Calculated properties

## Sn3NiZr5 (P6_3/mcm)
r²SCAN results
N(EF): 0.89 per eV per atom

## HgGa3Ti4 (I4/mmm)
PBEsol results
lowest zone-center optical phonon frequency (negative if imaginary): 86.52 cm⁻¹

## YGd7O12 (I2_12_12_1), temp. 600 K
r²SCAN results
κL: 4.6 W/m-K
phonon thermal conductivity of the isotopically pure crystal: 4.6 W/m-K
lattice thermal conductivity at a grain size of 100 nm: 2.9 W/m-K
lattice contribution to the thermal diffusivity: 1.8 mm²/s
isochoric heat capacity Cv: 2.52 MJ/(m³ K)
specific-heat-weighted anharmonic phonon linewidth in percent of frequency: 3.5

## Ag2ScNaCl6 (R3), under 1.5 GPa
r²SCAN results
calculated min. direct gap: 3.147 eV

## Bi3Sb2S (P-3m1)
HSE06 results
remark: doubtful: it includes the strain energy of another functional's geometry
ΔHf: 0.0 eV per atom

## body-centered cubic Au
r²SCAN results
remark: has imaginary modes
lowest phonon frequency ω_min (imaginary shown as negative): -13 cm⁻¹
largest phonon frequency in the Brillouin zone: 143 cm⁻¹

## beta-TeO2, electrons
HSE06 with spin–orbit coupling results
largest ratio of power factor to scattering time at 300 K: 3.5 ×10¹⁰ W/(m K² s)
largest ratio of power factor to scattering time at 600 K: 9.2 ×10¹⁰ W/(m K² s)
largest ratio of power factor to scattering time at 900 K: 15 ×10¹⁰ W/(m K² s)

## Bi4Pt3RhSr2 (P-4m2)
r2SCAN+rVV10 results
Bi 6p orbital occupancy per atom: 3.5
centroid of the occupied Bi 6p PDOS (EF = 0): -3.61 eV

## FeRaTeO6 (P312)
HSE06 results
calculated VBM–CBM gap: 1.4 eV

## TaNi2(001) (I4/mmm)/AgScO2(01-12) (R-3m)
r2SCAN+rVV10 results
remark: this method failed a lab check: work of separation
interface separation energy: 2.57 J m⁻²

## Cmcm SnSe(010) on Pa-3 RuSe2(100)
r2SCAN+rVV10 with HSE06 band edges results
valence-band edge of SnSe above that of RuSe2: 0.892 eV
conduction-band edge of SnSe above that of RuSe2: 0.156 eV

## SrBa2O3 (Immm), Li(Sr), at the defect's most favorable μ limit
r2SCAN with HSE06 band edges results
formation energy at the VBM for charge state +1: 1.45 eV
formation energy at the VBM for charge state 0: 1.72 eV
formation energy at the VBM for charge state -1: 2.24 eV

## Co21Re2B6 (Fm-3m)
r²SCAN results
stiffness coefficient c11: 391 GPa
stiffness coefficient c12: 202 GPa
stiffness coefficient c44: 128 GPa

## NiCuLa2O6 (R-3)
r2SCAN+U results
shortest Ni–O distance: 1.91 Å
shortest Cu–O distance: 1.99 Å
shortest La–O distance: 2.45 Å

## Mg3Pd2Ga4 (C2/m)
r²SCAN results
shear modulus μ: 37.8 GPa
Young modulus: 99.2 GPa
lateral contraction ratio ν: 0.31
mass per unit volume: 6.17 g/cm^3
bulk modulus: 88.3 GPa
universal anisotropy index A^U: 1.8

## Ta4SbC2As (P-6m2)
LDA results
electronic DOS in a window of about ±0.2 eV centered on the Fermi energy: 0.382 states/eV per atom

## Ga8Au (I4/mmm)
r²SCAN results
unscreened plasma frequency: 9.37 eV
rms band velocity at the Fermi level: 12.9 ×10⁵ m/s
ρ0λ product: 7.62 ×10⁻¹⁶ Ω m²
ħω_p,min: 9.32 eV
ωp,max: 9.48 eV
ρλ product along the best axis: 7.48 ×10⁻¹⁶ Ω m²

## BiSrKI6 (P312)
r²SCAN results
lowest zone-center optical phonon frequency (negative if imaginary): 11.87 cm⁻¹
average electronic part of the relative permittivity: 3.710
polarization-averaged long-wavelength refractive index: 1.926
birefringence (ne − no): -0.087

## AgPt3Ti8 (P4/mmm)
r²SCAN results
bare conduction-electron plasma energy Ep: 4.13 eV
smallest principal value of unscreened ħω_p: 2.28 eV
lowest-energy plasmon: 13.01 eV
−ε1/ε2 at 633 nm: 0.15
fraction of incident sunlight absorbed by an opaque specimen: 39 %
luminous transmittance of a 10 nm thick film: 18 %

## Al4CuNi2Pt (P4mm)
r²SCAN results
bulk modulus B: 170 GPa

## Li2MgCdBiSb (Pmm2)
PBEsol results
lowest zone-center optical phonon frequency (negative if imaginary): 44.72 cm⁻¹

## Pd2AgO3 (P-3m1)
r2SCAN with spin–orbit coupling results
r2SCAN gap with SOC: 0.13 eV

## In4Sr3Ge4 (Immm)
r²SCAN results
λ_dip (reflectance): 480 nm
reflectivity at the dip wavelength: 56 %

## BaGeTeO6 (P-31c), temp. 600 K
r²SCAN results
frequency at 50% cumulative lattice thermal conductivity for 100 nm grains: 84 cm⁻¹
frequency at 90% cumulative lattice thermal conductivity for 100 nm grains: 302 cm⁻¹